Computed values

Q: What does HSE06 give for Fe3InSn2 (space group P6/mmm) (remark: not the ground state)?
A: The density of states N(E) averaged over approximately E_F ± 0.2 eV is 0.362 states/eV per atom, the spin polarisation near the Fermi level is -11.28 % and the maximum local spin moment is 2.970 μB.